First-principles data

HSE06 hybrid DFT predicts that AuCuO$_{2}$ (space group P6$_{3}$/mmc, no. 194) has a computed band gap of 0.0 eV.
SCAN predicts that Al$_{3}$ScB$_{8}$ (space group P6/mmm, no. 191) has a computed band gap of 0.0 eV.